Computed values

monoclinic NbS2Br2 (space group C2/m, No. 12) was studied in optB86b-vdW, where its calculated density equals 4.35 g/cm^3 and its energy relative to competing phases equals -42 meV/atom.
Within r²SCAN, tetragonal V2H (divanadium hydride) (space group P42/mnm, No. 136) is found to have a calculated density of 5.94 g/cm^3, an energy relative to competing phases of 66 meV/atom, a cohesive energy Ec of 4.02 eV/atom and a Fermi-level density of states of 0.63 per eV per atom.
Within r²SCAN, tetragonal ZrSrBaO4 (space group I4mm, No. 107) is found to have a calculated density of 5.56 g/cm^3 and a cohesive energy Ec of 6.35 eV/atom.
As measured, LiMnP (LiMnP type, P4/nmm) has a density of 3.05 g/cm³ (measured density). Within r²SCAN, LiMnP (space group Pnma) is found to have a calculated density of 3.17 g/cm^3, an energy relative to competing phases of 38 meV/atom and a cohesive energy Ec of 3.46 eV/atom.
Within r²SCAN, HfPt2CdSb2 (space group I-42d) is found to have a calculated density of 11.71 g/cm^3, a cohesive energy Ec of 4.72 eV/atom and a Fermi-level density of states of 0.028 per eV per atom.
Within r2SCAN+rVV10, monoclinic MnYLa2O6 (space group P21/c, No. 14) is found to have a calculated density of 6.22 g/cm^3 and a cohesive energy Ec of 6.75 eV/atom.
hexagonal GaBaSi (space group P-6m2, No. 187) was studied in r²SCAN, where its calculated density equals 4.87 g/cm^3, its cohesive energy Ec equals 3.74 eV/atom and its Fermi-level density of states equals 0.40 per eV per atom.
Within r²SCAN, cubic MgYRbF6 (space group F-43m, No. 216) is found to have a calculated density of 3.56 g/cm^3, an energy relative to competing phases of 74 meV/atom and a cohesive energy Ec of 5.21 eV/atom.
Within r²SCAN, triclinic Hg2Cs2I5Br (space group P1, No. 1) is found to have a calculated density of 4.58 g/cm^3, an energy relative to competing phases of 20 meV/atom and a cohesive energy Ec of 1.98 eV/atom.
As measured, unstrained ZrN (Fm-3m) has a density of 7.29 g/cm³. Within PBEsol, cubic zirconium nitride (biaxial ε∥ = -2.25%, (001) plane) is found to have a calculated density of 7.687 g/cm^3, a mean nearest-neighbour distance of 2.225 angstrom, a shortest Zr–neighbor distance in the first coordination shell of 2.225 angstrom, a first-shell Zr bond distance (max.) of 2.296 angstrom and a strain perpendicular to the (001) plane of 0.888 %.
Measurements on Cu2SiS3 (Cc) find a density of 3.9 g/cm³ (monoclinic, low-temperature modification, experimental density). monoclinic Cu2SiS3 (space group Cc) was studied in r2SCAN+rVV10, where its calculated density equals 4.04 g/cm^3, its energy relative to competing phases equals 3 meV/atom and its cohesive energy Ec equals 4.27 eV/atom.
orthorhombic ThMgO3 (space group Pnma, No. 62) was studied in PBE, where its calculated density equals 8.02 g/cm^3, its energy relative to competing phases equals 128 meV/atom and its cohesive energy Ec equals 6.70 eV/atom.
Within r²SCAN, tetragonal ReTiSc (space group I4mm, No. 107) is found to have a calculated density of 8.49 g/cm^3, an energy relative to competing phases of 127 meV/atom, a cohesive energy Ec of 5.61 eV/atom and a Fermi-level density of states of 0.52 per eV per atom.
CsBaVSe4 (space group P21/m) was studied in PBE, where its calculated density equals 4.22 g/cm^3 and its cohesive energy Ec equals 3.93 eV/atom.
triclinic Zn2Si2O11P2 (space group P1, No. 1) was studied in r²SCAN, where its calculated density equals 3.25 g/cm^3 and its cohesive energy Ec equals 5.41 eV/atom.
Within r²SCAN, LiV3Au2H4 (space group P4/mmm) is found to have a calculated density of 9.15 g/cm^3, an energy relative to competing phases of 57 meV/atom, a cohesive energy Ec of 3.43 eV/atom and a Fermi-level density of states of 0.37 per eV per atom.
Within r²SCAN, hexagonal Ni9BaP5 (space group P63/mmc, No. 194) is found to have a calculated density of 6.96 g/cm^3, an energy relative to competing phases of -36 meV/atom, a cohesive energy Ec of 4.77 eV/atom and a Fermi-level density of states of 0.55 per eV per atom.
Within r²SCAN, YIrSn (space group P-62m) is found to have a calculated density of 10.49 g/cm^3, a cohesive energy Ec of 5.74 eV/atom and a Fermi-level density of states of 0.79 per eV per atom.
orthorhombic PdI5Cl (space group Ima2, No. 46) was studied in PBE, where its calculated density equals 1.45 g/cm^3 and its cohesive energy Ec equals 1.82 eV/atom.
Rb2HgGeTe4 (space group I-42m) was studied in r2SCAN+rVV10, where its calculated density equals 5.69 g/cm^3, its energy relative to competing phases equals -21 meV/atom and its cohesive energy Ec equals 2.70 eV/atom.
orthorhombic V5NbGe2C (space group Amm2, No. 38) was studied in r²SCAN, where its calculated density equals 7.16 g/cm^3, its cohesive energy Ec equals 5.44 eV/atom and its Fermi-level density of states equals 0.63 per eV per atom.
In the lab, CuCl (F-43m) shows a cohesive energy of 3.1 eV per atom (four-coordinate structure). In the lab, CuCl (cubic, F-43m) shows a density of 4.14 g/cm³ (298 K). Within r2SCAN+rVV10, CuCl (space group I4/m) is found to have a calculated density of 3.74 g/cm^3 and a cohesive energy Ec of 3.23 eV/atom.
Within r2SCAN+rVV10, monoclinic AuBiLi2Se3 (space group Cc, No. 9) is found to have a calculated density of 6.71 g/cm^3 and a cohesive energy Ec of 3.25 eV/atom.
Within r²SCAN, hexagonal NiYSi (space group P-6m2, No. 187) is found to have a calculated density of 5.35 g/cm^3, a cohesive energy Ec of 5.29 eV/atom and a Fermi-level density of states of 0.87 per eV per atom.
Within r2SCAN+U, cubic TcCrK2O6 (space group Fm-3m, No. 225) is found to have a calculated density of 4.69 g/cm^3 and an energy relative to competing phases of 124 meV/atom.
Within r²SCAN, TiNbPd8 (space group Amm2) is found to have a calculated density of 10.95 g/cm^3, an energy relative to competing phases of 6 meV/atom, a cohesive energy Ec of 4.86 eV/atom and a Fermi-level density of states of 0.47 per eV per atom.
Within r²SCAN, trigonal Ru2Sr2Ba2O9 (space group P321, No. 150) is found to have a calculated density of 6.07 g/cm^3, an energy relative to competing phases of 18 meV/atom and a cohesive energy Ec of 5.36 eV/atom.
Within r2SCAN+rVV10, hexagonal TiRbCl3 (space group P63/mmc, No. 194) is found to have a calculated density of 3.13 g/cm^3, an energy relative to competing phases of -36 meV/atom and a cohesive energy Ec of 4.03 eV/atom.
Within r²SCAN, ReBe2BC (space group P63/mmc) (no spin) is found to have a calculated density of 9.06 g/cm^3, a cohesive energy Ec of 5.87 eV/atom and a Fermi-level density of states of 0.08 per eV per atom.
Within r²SCAN, Cr2NbWO8 (space group C2) is found to have a calculated density of 6.58 g/cm^3 and a cohesive energy Ec of 6.17 eV/atom.
Within r2SCAN+D4, triclinic SiBr2 (silicon dibromide) (space group P-1, No. 2) is found to have a calculated density of 3.53 g/cm^3.
Pb2C (space group P42/mnm) was studied in rev-vdW-DF2, where its calculated density equals 10.04 g/cm^3 and its Fermi-level density of states equals 0.564 per eV per atom.